{"compound": "Bi4La3Ca", "space_group": "Pm-3m", "method": "r2SCAN+rVV10", "color coordinate L*": 64, "a* value": 2, "b*": -6, "CIELAB chroma C*": 6}
{"compound": "RuTlKBr6", "space_group": "P-31c", "system": "99Ru Mössbauer spectrum", "method": "r2SCAN+rVV10", "δ(Ru) relative to metallic Ru [mm/s]": -0.75, "Ru quadrupole coupling constant [mm/s]": 0.02, "V_zz(Ru) [×10²¹ V/m²]": 0.29, "(V_xx − V_yy)/V_zz at the Ru site": 0.00}